Calculated properties

GeF3 (P21, monoclinic) | a switching path (energies and Berry phases in r2SCAN) | ideal polarisation reversal field 19.9 MV/cm
NbO2Br (Ama2, orthorhombic) | a switching path (energies and Berry phases in r2SCAN+rVV10) | ideal polarisation reversal field 2.4 MV/cm
TmAg2SbS4 (P2) | a switching path (energies and Berry phases in r2SCAN) | ideal polarisation reversal field 13.2 MV/cm
Cs2TeS2 (Cmc21, orthorhombic) | a switching path (energies and Berry phases in r2SCAN+rVV10) | ideal polarisation reversal field 19.8 MV/cm
K2NbOBr5 (Imm2) | a switching path | ideal polarisation reversal field 7.5 MV/cm | intrinsic coercive field relative to the depolarization field P/ε_0 4.58 % | ratio of the polar well depth to the switching barrier 100 %
CuI3 (Cm, monoclinic) | a switching path (energies and Berry phases in r2SCAN+rVV10) | ideal polarisation reversal field 7.2 MV/cm
K5Ti3O6F5 (P21, monoclinic) | a switching path (energies and Berry phases in r2SCAN+rVV10) | ideal polarisation reversal field 1.6 MV/cm
Na3YF6 (R3, rhombohedral) | a switching path (energies and Berry phases in r2SCAN) | ideal polarisation reversal field 55.2 MV/cm